Calculations on CuIn<sub>2</sub>Mg<sub>6</sub> [P-62m] with r²SCAN yield a R at λ = 450 nm of 80 %, a R at λ = 550 nm of 79 %, a R at λ = 633 nm of 81 % and a R at λ = 650 nm of 81 %.
Calculations on CuMo<sub>3</sub>S<sub>4</sub> [P-1] with r²SCAN yield an electron occupation of the 3d subshell per copper atom of 9.7, an occupied Cu 3d band centre relative to E<sub>F</sub> of -2.43 eV, an electron occupation of the 4d subshell per molybdenum atom of 5.2, an occupied Mo 4d band centre relative to E<sub>F</sub> of -2.74 eV, an electron occupation of the 3p subshell per sulfur atom of 4.5 and an occupied S 3p band centre relative to E<sub>F</sub> of -4.21 eV.
Calculations on AgCdLiSe<sub>4</sub>Sn [I-4] (temperature: 300) with r²SCAN yield a c-axis phonon thermal conductivity κ<sub>ph</sub> at T = 300 K (Boltzmann transport equation, r²SCAN meta-GGA) of 1.47 W/m·K.
With r2SCAN+U, we obtain for O<sub>4</sub>SiV<sub>2</sub> [Fd-3m] a mean-field critical temperature of 665 K and a Curie–Weiss temperature of -2050 K.